First-principles data

formula, symmetry, theory, result
Ba-Ca-Al-Pb compound Ba4Ca8Al3Pb, "Cm, no. 8", DFT (r2SCAN), volume of the unit cell (32 atoms) 1290 Å³
scandium titanium boride (Sc2TiB5), "Cmcm, no. 63", DFT (r2SCAN), volume of the unit cell (32 atoms) 325.4 Å³
RbYLuF7, Amm2, PET-MAD-S 1.6+D3(BJ) (machine-learned potential), unit-cell volume (20 atoms) 331.9 Å³
hcp ruthenium, -, LAK, volume of the unit cell (2 atoms) 28.02 Å³; volume per atom 14.01 Å³